Simulation summary

With Boltzmann equation in the hybrid HSE06, with O's mass set to 40, we obtain for vanadium(II) oxide (Pmmn) (temperature: 300, mass of: O, mass: 40.0) (remark: without scattering by spins) a mean lattice thermal conductivity at 300 K by the Boltzmann equation in HSE06, with one element's mass changed of 68.11 W/(m K), a lattice thermal conductivity in its best direction at 300 K by the Boltzmann equation in HSE06, with one element's mass changed of 82.17 W/(m K), a lattice thermal conductivity in its worst direction at 300 K by the Boltzmann equation in HSE06, with one element's mass changed of 56.87 W/(m K), a ratio of the best direction's lattice thermal conductivity to the worst's at 300 K by the Boltzmann equation in HSE06, with one element's mass changed of 1.45, a mean lattice thermal conductivity with one isotope of each element at 300 K by the Boltzmann equation in HSE06, with one element's mass changed of 68.42 W/(m K) and a lattice thermal conductivity along a at 300 K by the Boltzmann equation in HSE06, with one element's mass changed of 82.17 W/(m K).